Compound & Space group & Functional & Unit cell volume (22 atoms) [Å³] & Volume per atom [Å³] \\
\hline
Ge4 Li3 Ni4 & No. 217 & r2SCAN meta-GGA & 347.8 & 15.81 \\